Simulation summary

Cd(bipyridine)[Pt(CN)4] at +1.1% strain by PBE-D4 → binding of SO2 65.1 kJ/mol, binding of N2O 28.2 kJ/mol, density 1.31 g/cm³, largest sphere that passes 4.1 Å